First-principles data

PBEsol predicts that monoclinic Cd4STe3 in #8 has an average volume per atom of 31.5 Å3/atom.

r2SCAN gives tetragonal Ti2Ni2IrCuAl2 in #115 an average volume per atom of 13.2 Å3/atom.

r2SCAN predicts that CaSi7P10 in P1 has an average volume per atom of 20.2 Å3/atom.

SevenNet-0 (machine-learned potential) gives orthorhombic NbNiPt in #47 (superlattice with a 1 + 1 repeat) an average volume per atom of 14.6 Å3/atom.

HSE06 gives Ti6TeS in C2/m (2 + 2 superlattice) an average volume per atom of 16.5 Å3/atom.

r2SCAN predicts that orthorhombic YRhAl3 in #62 has an average volume per atom of 18.6 Å3/atom.

r2SCAN+SOC predicts that orthorhombic NbRuRhPt in #47 has an average volume per atom of 14.8 Å3/atom.

r2SCAN gives orthorhombic Y4Zn5Si6 in #36 an average volume per atom of 19.1 Å3/atom.

HSE06 predicts that orthorhombic Zn3HgS4 in #38 has an average volume per atom of 22.5 Å3/atom.

MACE-MPA-0 (machine-learned potential) predicts that rhombohedral Pb4SnS4Te in #160 has an average volume per atom of 28.4 Å3/atom.

r2SCAN predicts that Pd6CuTe in C2/m has an average volume per atom of 15.4 Å3/atom.

PET-OMat-S (machine-learned potential) predicts that monoclinic Ti2W5 in #12 (uniaxial [010] strain of -1.6%) has an average volume per atom of 16.1 Å3/atom.

PET-OMAD-S (machine-learned potential) gives tetragonal V4GaB in #124 an average volume per atom of 11.9 Å3/atom.

r2SCAN gives tetragonal Cd3Hg2Se5 in #119 (uniaxial [100] strain of +2%) an average volume per atom of 29.3 Å3/atom.

HSE06 predicts that TiRh2Pd in P4/mmm has an average volume per atom of 14.0 Å3/atom.

r2SCAN gives triclinic AcS2 in #2 an average volume per atom of 25.8 Å3/atom.